DFT results

compound  space group  experimental value  method  remark  result
tetragonal In2PoS4  I4/m  -  r²SCAN+rVV10 shifted to the HSE06 gap  -  ordinary-ray index of refraction at a wavelength of 589 nm 3.07; refractive index n in the crystallographic c direction at λ = 589 nm 2.58
Na2HAt  P4/nmm  -  r²SCAN shifted to the HSE06 gap with spin–orbit coupling  -  ordinary-ray index of refraction at a wavelength of 589 nm 2.02; refractive index n in the crystallographic c direction at λ = 589 nm 2.03
monoclinic Rb2S6Tb2Zr  C2/m  -  r²SCAN+rVV10 shifted to the HSE06 gap  -  index of refraction at 589 nm for light polarized perpendicular to the ab-plane 2.22; refractive index along the a axis at 589 nm 2.44; refractive index along the b axis at 589 nm 2.45
Sr2GdCu2GaO7  Ima2  -  r²SCAN shifted to the HSE06 gap  -  refractive index along the a axis at 589 nm 1.96; refractive index along the b axis at 589 nm 2.40; refractive index n in the crystallographic c direction at λ = 589 nm 2.37
tetragonal CuF6Sr2  I4/mmm  -  r²SCAN shifted to the HSE06 gap  -  ordinary-ray index of refraction at a wavelength of 589 nm 1.58; refractive index n in the crystallographic c direction at λ = 589 nm 1.52
orthorhombic Se2Sn  Pbcn  Se2Sn (P-3m1): refractive index 2.88 (along c)  DFT-PBEsol  doubtful  index of refraction n for 589 nm light 3.559; extinction coefficient κ (λ = 589 nm) 2.127
BaErCuSe3  Cmcm  -  r²SCAN+rVV10 shifted to the HSE06 gap  -  refractive index along the a axis at 589 nm 2.79; refractive index along the b axis at 589 nm 2.70; refractive index n in the crystallographic c direction at λ = 589 nm 2.78
tetragonal AgF6InPd  P42nm  -  r²SCAN shifted to the HSE06 gap  -  ordinary-ray index of refraction at a wavelength of 589 nm 1.72; refractive index n in the crystallographic c direction at λ = 589 nm 1.73